DFT results

Crystal & Symmetry & System & Theory & Result \\
\hline
monoclinic CsRbNbI$_{6}$ & C2 & - & r2SCAN+rVV10 & d$_{NN}$(Nb–I) 2.80 Å; d$_{NN}$(Rb–I) 3.58 Å; d$_{NN}$(Cs–I) 3.69 Å \\
rhombohedral Ca$_{3}$Pd$_{7}$Ga$_{2}$ & R$\bar{3}$m & - & DFT-r2SCAN & CIE L* 81; a* value 0.00; CIELAB yellow-blue coordinate b* 5; metric chroma C*$_{ab}$ 5 \\
tetragonal W$_{2}$CuNi & P4/mmm & - & PET-OMat-S (machine-learned potential) & V/N 14 Å³ per atom \\
CaAg2Au & Cmcm & - & DFT-r2SCAN & average volume of calcium atoms by Bader partitioning 14.3 Å3; average volume of silver atoms by Bader partitioning 23.1 Å3; average volume of gold atoms by Bader partitioning 25.4 Å3 \\
orthorhombic K$_{7}$NbAs$_{4}$ & Pmn2$_{1}$ & - & r2SCAN+rVV10 & calculated logarithmic volume derivative of the minimum direct bandgap -1.76 eV; incompressibility K 19.2 GPa \\
tetragonal ScAg$_{2}$Sb & P4/mmm & - & DFT-r2SCAN & average interband ε₂ between 800 and 2500 nm 22 \\
rhombohedral potassium niobate & - & -0.5% biaxial strain in the (10-10) plane & DFT-HSE06 & calculated VBM–CBM gap 3.5 eV \\
orthorhombic V$_{5}$CP$_{2}$ & Pbam & - & DFT-r2SCAN & plasma energy 2.52 eV; square root of the mean-square Fermi velocity 1.98 ×10⁵ m/s; bulk resistivity × electron mean free path 17.1 ×10⁻¹⁶ Ω m²; lowest plasma frequency ω$_{p}$ 2.01 eV; largest principal plasma frequency 3.00 eV; electrical resistivity times electron mean free path (ρ·λ) for transport along the best axis 13.0 ×10⁻¹⁶ Ω m² \\
cubic CsAuCl$_{3}$ & Pm$\bar{3}$m & - & r2SCAN+rVV10 & number of electrons in occupied 5p states per Cs atom 6.0; barycentre of the filled part of the Cs 5p band referenced to the Fermi energy -7.33 eV; number of electrons in occupied 5d states per Au atom 9.4; barycentre of the filled part of the Au 5d band referenced to the Fermi energy -3.63 eV; number of electrons in occupied 3p states per Cl atom 5.5; barycentre of the filled part of the Cl 3p band referenced to the Fermi energy -3.07 eV \\
rhombohedral Sr$_{3}$Fe$_{2}$(SeO$_{3}$)$_{6}$ & R$\bar{3}$c & - & r2SCAN+U and HSE06 & maximum polar-mode LO frequency ω$_{LO}$ 868 cm-1 \\
CaLu2SbN & P4/mmm & - & DFT-PBEsol & C33 116.9 GPa; C44 41.70 GPa; ħω_p (directional average) 4.976 eV; Drude plasma frequency for light polarized in the basal plane 4.770 eV; ħω_p,c 5.366 eV; directionally averaged resistivity–mean free path product 10.65 10⁻¹⁶ Ω m² \\
orthorhombic Sc$_{3}$Pt$_{4}$Ge$_{4}$ & Immm & - & DFT-r2SCAN & volume-specific absorption cross-section σ$_{abs}$/V of a small sphere in H₂O (400–700 nm) 11 μm²/μm³; volume-specific absorption cross-section σ$_{abs}$/V of a small sphere in H₂O (700–1350 nm) 3.5 μm²/μm³ \\